First-principles data

## Hf2MoN (Immm)
GGA-PBEsol results
average volume per atom: 16 Å^3/atom